First-principles data

- Sc2InN3 (I4/mmm): PBEsol unit cell volume 139.6 Å³, number of atoms in the cell 12
- In₃AsP₂ (No. 44): r2SCAN unit cell volume (Z = 2) 319.6 Å³, volume per atom 26.63 Å³
- Cu6Sb (P4/mmm): r2SCAN unit cell volume 97.30 Å³, number of atoms in the cell 7
- TiNb₂HfC₄ (No. 12): MACE-MPA-0 (machine-learned potential) unit cell volume 182.5 Å³, number of formula units Z 2
- CoInS₂ (No. 166): MACE-MPA-0 (machine-learned potential) unit cell volume (hexagonal axes, 12 atoms) 232.0 Å³, volume per atom 19.33 Å³
- Na5ClBr4 (I4/mmm): PBE unit cell volume 535.0 Å³, number of formula units Z 2
- Os₂DySiC (No. 63): r2SCAN unit cell volume 302.2 Å³, number of atoms in the cell 20
- aluminium arsenide (AlAs): rSCAN unit cell volume 182.8 Å³, number of formula units Z 4
- In₇Cu₂La₃ (No. 166): r2SCAN unit cell volume (hexagonal axes, 36 atoms) 875.5 Å³
- potassium dioxodithiomolybdate (K₂MoO₂S₂) (No. 15): SevenNet-l3i5 (machine-learned potential) unit cell volume (28 atoms) 697.1 Å³
- NbTaY₂O₈ (No. 5): PBEsol unit cell volume 289.8 Å³, number of formula units Z 2
- GaTaW8Se6S12 (P63/mmc): r2SCAN+rVV10 unit cell volume 1150 Å³, number of atoms in the cell 56
- CsInSe2 (C2/c): PBEsol unit cell volume (Z = 4) 584.9 Å³
- Sc₆BaSe₉ (No. 189): r2SCAN unit cell volume (Z = 1) 427.5 Å³
- CuKrAt (P4/nmm): r2SCAN+D4 unit cell volume 213.3 Å³, number of formula units Z 2, volume per atom 35.55 Å³
- Bi₂Pb₇ (No. 162): PET-OMAD-S (machine-learned potential) unit cell volume 270.8 Å³, number of atoms in the cell 9
- CrPS₃ (No. 12): r2SCAN+rVV10 unit cell volume 764.0 Å³, number of atoms in the cell 40
- In₅Ag₄ (No. 12): PET-OMat-S (machine-learned potential) unit cell volume 417.3 Å³, number of formula units Z 2
- LuLaSb₂ (No. 123): PBEsol unit cell volume (4 atoms) 121.9 Å³
- Pb3Se4 (I212121): r2SCAN+rVV10 unit cell volume 792.4 Å³, number of formula units Z 4
- alpha-cristobalite silicon(IV) oxide: Vashishta (force field) unit cell volume (12 atoms) 162.6 Å³
- PtRe₂ (No. 194): r2SCAN unit cell volume (6 atoms) 88.92 Å³, volume per atom 14.82 Å³
- AgTl2AlF6 (Fm-3m): LAK unit cell volume (40 atoms) 624.8 Å³
- rosiaite-type lead metaantimonate: LDA unit cell volume (Z = 1) 126.7 Å³
- Bi₂MgSc₆ (No. 189): r2SCAN unit cell volume (9 atoms) 221.0 Å³
- SnFe₂SrBa₂O₉ (No. 164): r2SCAN unit cell volume (15 atoms) 188.2 Å³, volume per atom 12.55 Å³
- Ag5CuIn2 (Pmm2): PET-OMAD-S (machine-learned potential) unit cell volume (8 atoms) 136.3 Å³
- K2SnNb3O9 (P3m1): PBEsol unit cell volume (Z = 1) 193.4 Å³
- CuLa₆Se₅ (No. 12): r2SCAN unit cell volume (Z = 2) 684.7 Å³
- Ta2Nb2AsP3 (C2): PET-OMAD-S (machine-learned potential) unit cell volume (16 atoms) 254.9 Å³
- Pb3Ge3WO12 (R3): PET-OMat-S (machine-learned potential) unit cell volume (hexagonal axes) 1033 Å³, number of formula units Z 3
- Al₂In₂P₃Sb (No. 8): PET-OMat-S (machine-learned potential) unit cell volume 408.8 Å³, number of formula units Z 2